DFT results

We ran DFT-r2SCAN on tetragonal Ni2SnZr2 (space group P4/mbm) and found that its ρ is 8.14 g/cm3, its formation energy ΔE_cp relative to the most competing phases is 46 meV/atom, its cohesive energy per atom is 5.38 eV per atom and its DOS at the Fermi level is 0.46 per eV per atom.

When a sheet of monoclinic Cl6LuY (space group C2) (1L nanosheet) is calculated with PET-MAD-S 1.6+D3(BJ) (machine-learned potential), the energy of cleavage is 0.16 J/m².

When Co3Ni2Rh (space group P-62m) is calculated with DFT-r2SCAN, the magnetic moment per atom is 1.33 μB per atom.

When a sheet of WTe2 is calculated with DFT-PBE, the electron affinity χ is 3.47 eV.

Experiment gives OZn (P63mc) a shear modulus of 44.2 GPa and a Young's modulus of 123.5 GPa (bulk reference value, conventional grain size). Experiment gives OZn (hexagonal, P63mc) a Poisson's ratio of 0.358 (293 K, polycrystal average from single-crystal data). When rock-salt OZn (space group Fm-3m) is calculated with DFT-PBEsol, the modulus of rigidity (Hill average) is 69.46 GPa, the VRH-averaged elastic modulus E is 185.5 GPa, the C12 is 153.1 GPa, the C44 is 84.19 GPa, the maximum zone-centre phonon frequency ω_max of the modelled cell is 454.6 cm-1 and the polycrystalline Poisson's ratio ν (Hill average) is 0.335.

We ran r2SCAN, for the best-conducting or the mean polarisation on cubic CSc3Sn (space group Pm-3m) and found that its photon energy at which the imaginary part of the interband dielectric function reaches 1 (highest-conductivity polarization or polarization average) is 0.91 eV and its lowest plasmon resonance energy (max-conductivity or avg. polarization) is 0.66 eV.

We ran DFT-r2SCAN on Dy2Sc3S6 (space group P-31c) and found that its width of the hyperbolic energy window is 0.00 eV, its chroma C* is 12, its CIELAB L* is 42, its redness (a*) is 12, its color coordinate b* is 1 and its minimum plasma frequency over polarization directions is 2.35 eV.

We ran r2SCAN+rVV10 on Sr2CoH6I (space group R3m) and found that its magnetic moment per atom is 0.00 μB per atom.